trigonal NiPdRb$_2$H$_6$ [P$\bar{3}$m1, #164] by MACE-MPA-0 (machine-learned potential) => unit cell volume (10 atoms) 149.2 Å³
monoclinic Ni$_4$SrP$_6$ [C2/c, #15] by DFT-r2SCAN => unit cell volume 649.9 Å³, number of formula units Z 4
cubic GaRhCuTi [F$\bar{4}$3m, #216] by PET-OMAD-S (machine-learned potential) => unit cell volume 216.9 Å³, number of atoms in the cell 16, volume per atom 13.56 Å³
orthorhombic Mo$_2$Ta [Cmmm, #65] by DFT-r2SCAN => unit cell volume 195.5 Å³, number of atoms in the cell 12
monoclinic NS$_2$AsF$_6$ [C2/m, #12] by r2SCAN+rVV10 => unit cell volume 302.4 Å³, number of formula units Z 2
BaGaAlSe4 [I222] by HSEsol => unit cell volume (14 atoms) 392.3 Å³
In4AsNSb2 [Pm] by N12 => unit cell volume 218.2 Å³, number of atoms in the cell 8
orthorhombic AuRbSb [Imma, #74] by r2SCAN+rVV10 => unit cell volume (Z = 4) 387.0 Å³
monoclinic MnCoSm$_2$O$_6$ [P2$_1$/c, #14] by r2SCAN+U => unit cell volume (20 atoms) 227.4 Å³
tetragonal ordered Sr$_{0.5}$Ca$_{0.5}$TiO$_3$ [I$\bar{4}$2m, #121] by DFT-r2SCAN => unit cell volume (20 atoms) 231.0 Å³
Y2Ir6Al3B [P-6m2] by DFT-r2SCAN => unit cell volume (12 atoms) 193.0 Å³
cadmium sulphate (CdSO₄) [Cmcm] by DFT-r2SCAN => unit cell volume 292.8 Å³, number of formula units Z 4